Compound	Space group	System	Functional	Share of the lattice thermal conductivity that is tunnelling between modes at 300 K by the Boltzmann equation in a learned potential [%]	Share of the heat-carrying phonons' scattering that is by four-phonon collisions at 300 K by the Boltzmann equation in a learned potential [%]	Free path beyond which half of the heat is carried at 300 K by the Boltzmann equation in a learned potential [nm]
UCd₃O₆	P2₁/c	temperature: 300	Boltzmann equation in PET-OMat, on a structure that the potential relaxed and DFT didn't	26	14	5.2
LaAgTe₂	P2₁2₁2₁	temperature: 300	Boltzmann equation in PET-MAD, on a structure that the potential relaxed and DFT didn't	22	10	22.5